With r2SCAN, we obtain for ScZn₂Si in P4/mmm a cell volume V of 62.69 Å³ and a number of formula units Z of 1.

With r2SCAN, we obtain for ZrNb₂Ir in F-43m a unit cell volume (16 atoms) of 280.0 Å³ and a volume per atom of 17.50 Å³.